Simulation summary

RuIr4Ni5 (P3m1) | PBEsol+DMFT | Sommerfeld coefficient: 59.44 mJ/(mol K²)
In3P2As (Pmn21) | GGA-PBEsol | lowest q = 0 optical phonon frequency ν_opt (minus sign if imaginary): 44.43 cm^-1 | αV/3 (300 K): 4.285 ppm/K | macroscopic Grüneisen parameter at 300 K: 0.556 | molar heat capacity at constant pressure and 300 K: 138.42 J/(mol K) | S at 298.15 K: 209.64 J/(mol K)
Pt5Ni4Ag (P4/mmm) | PBEsol+DMFT | Sommerfeld coefficient: 63.95 mJ/(mol K²)
Mn2HfWO8 (Cmmm) | r2SCAN+U | Cv (T = 50 K): 31 J/(mol K) | Cv (T = 100 K): 86 J/(mol K) | Cv (T = 200 K): 174 J/(mol K) | Cv (T = 298 K): 223 J/(mol K) | Cv (T = 600 K): 276 J/(mol K) | Cv (T = 1000 K): 290 J/(mol K)